Computed values

Within BSE on r²SCAN, orthorhombic NbO₅V [Pnma, orthorhombic] is found to have an O K-edge linear dichroism of 1.41 Mb and a BSE depth of the lowest-energy O K-edge XAS peak below the CBM of 1.1 eV.